{"compound": "trigonal BaCuAlSi2S7", "space_group": "P31", "method": "r2SCAN meta-GGA", "volume [Å³/atom]": 22.0}
{"compound": "orthorhombic LaCu2Al4", "space_group": "Pnma", "method": "r2SCAN meta-GGA", "nearest neighbours (Cu–Al) [Å]": 2.41, "nearest neighbours (La–Al) [Å]": 3.21}
{"compound": "hexagonal LiSr4CeCd4As7", "space_group": "P63/mmc", "method": "r2SCAN meta-GGA", "energy of formation [eV/atom]": -1.03}
{"compound": "orthorhombic CaCu4Si2", "space_group": "Cmmm", "method": "r2SCAN meta-GGA", "energy of formation [eV/atom]": -0.28}
{"compound": "KNiSnS3", "space_group": "P21/m", "method": "HSE06 hybrid DFT", "sizes of the largest moments within atomic spheres (Ni) [μB]": 1.09, "sizes of the largest moments within atomic spheres (S) [μB]": 0.13}
{"compound": "orthorhombic BaCa2", "space_group": "Immm", "method": "r2SCAN meta-GGA", "remark": "metallic, and in good metals electrons carry most of the heat", "bulk over shear modulus": 1.90, "longitudinal sound speed [km/s]": 3.04, "transverse sound speed [km/s]": 1.69, "mean sound speed [km/s]": 1.88, "Debye temperature [K]": 152, "minimum lattice thermal conductivity [W/(m K)]": 0.26}
{"compound": "monoclinic C12H8FeN2", "space_group": "P21/m", "method": "r²SCAN+rVV10", "mean Bader charge (N) [e]": -1.26, "mean Bader charge (H) [e]": 0.11, "mean Bader charge (Fe) [e]": 0.85, "mean Bader charge (C) [e]": 0.07}
{"compound": "GaSeCl", "space_group": "Pmn21", "method": "r²SCAN+rVV10", "hole density of states mass [m_e]": 5.0, "effective density of valence states at 300 K [per cm³]": 2.8e+20, "distance to the next valence band [eV]": 0.00}
{"compound": "tetragonal FeOsO4", "space_group": "I41md", "method": "r²SCAN+U", "energy above hull [meV/atom]": 6, "density [g/cm³]": 8.06, "formation energy with spin-orbit coupling [eV/atom]": -1.429}
{"compound": "orthorhombic CaAu6Zn6", "space_group": "Immm", "method": "r2SCAN meta-GGA", "colour CIELAB (L*)": 89, "colour CIELAB (a*)": 1, "colour CIELAB (b*)": 1, "colour CIELAB (C*)": 1}
{"compound": "cubic tantalum nitride (100) on a cubic boron nitride (110) substrate", "method": "r²SCAN+rVV10", "shortest distance across [Å]": 2.01, "interface dipole [eV]": -2.45}
{"compound": "hexagonal CoNiP", "space_group": "P-62m", "system": "(30-32) surface, no spin", "method": "r2SCAN meta-GGA", "surface energy [J/m2]": 2.11}
{"compound": "trigonal SrAs2O6", "space_group": "P-31m", "system": "point defect Ni_As, at the allowed chemical potentials that minimize its formation energy", "method": "r²SCAN with HSE06 band edges", "formation energy with Fermi level at valence band top (charge 0) [eV]": 2.61, "formation energy with Fermi level at valence band top (charge -1) [eV]": 4.61, "formation energy with Fermi level at valence band top (charge -2) [eV]": 9.03, "formation energy with Fermi level at valence band top (charge -3) [eV]": 14.20}
{"compound": "tetragonal MnPd9Au2", "space_group": "P4/mmm", "system": "point defect Cu_Au, substitution level 1/4", "method": "r2SCAN meta-GGA", "lattice constant a [Å]": 3.912, "lattice constant c [Å]": 11.84, "mean distance from the doped site to its 12 nearest neighbours [Å]": 2.754, "change in volume per atom [%]": -1.452}
{"compound": "AuZn", "space_group": "Pmma", "method": "PET-MAD-S 1.6 (machine-learned potential)", "remark": "doubtful", "highest zone-centre vibration of the computed cell [cm⁻¹]": 170.5}
{"compound": "orthorhombic SrSb2Te8Se2", "space_group": "C2221", "method": "HSEsol", "net moment [μB/atom]": 0.00}
{"compound": "Th3P4-type zirconium(IV) nitride", "system": "(110)-plane biaxial strain: +1%", "method": "DD-RSH-CAM", "computed smallest direct gap [eV]": 1.509, "expt.": "unstrained Zr3N4 (cubic Th3P4 type, I-43d): band gap 1.6 eV (direct; spectroscopy combined with theory, soft X-ray spectroscopy)"}
{"compound": "CaAu4Bi2", "space_group": "R-3m", "method": "GGA-PBEsol", "volume [Å³/atom]": 23.6}
{"compound": "monoclinic Cu4NiGe2S7", "space_group": "C2", "method": "r2SCAN meta-GGA", "electrons per atom (filled shells, Cu 3d)": 9.7, "band centre from the Fermi level (filled shells, Cu 3d) [eV]": -2.33, "electrons per atom (filled shells, Ni 3d)": 8.6, "band centre from the Fermi level (filled shells, Ni 3d) [eV]": -2.82, "electrons per atom (filled shells, Ge 4s)": 1.3, "band centre from the Fermi level (filled shells, Ge 4s) [eV]": -10.92}
{"compound": "orthorhombic Y2Ni2Zn", "space_group": "Immm", "method": "r2SCAN meta-GGA", "volume [Å³/atom]": 18.3}
{"compound": "tetragonal CeHg2F8", "space_group": "I-42m", "method": "r2SCAN meta-GGA", "mean Bader charge (Ce) [e]": 2.68, "mean Bader charge (Hg) [e]": 1.40, "mean Bader charge (F) [e]": -0.69}
{"compound": "tetragonal ZrNiZnSi2", "space_group": "I-4m2", "method": "r2SCAN meta-GGA", "density [g/cm³]": 6.293, "mean distance to the nearest neighbour [Å]": 2.429, "lattice constant a [Å]": 3.732, "lattice constant c [Å]": 10.29, "mean distance from the Zn site to its 4 nearest neighbours [Å]": 2.351}
{"compound": "orthorhombic HgGeS", "space_group": "Pmmn", "method": "HSE06 + SOC", "undoped conductivity over relaxation time (300 K) [×10¹⁸ per Ω m s]": 36, "undoped conductivity over relaxation time (600 K) [×10¹⁸ per Ω m s]": 39, "undoped conductivity over relaxation time (900 K) [×10¹⁸ per Ω m s]": 44}
{"compound": "marcasite-type osmium diphosphide", "system": "structure relaxed at the r²SCAN level", "method": "G0W0 from r²SCAN", "computed band gap [eV]": 1.08, "expt.": "band gap 1.2 eV (C18)"}